Simulation summary

Compound, Space group, System, Functional, Adsorption energy of F by HSE06 [eV]
strontium calcium oxide (SrCa3O4), Pm-3m, (110) surface plane, the study of adsorption in HSE06 (starting from r²SCAN's structures), 0.27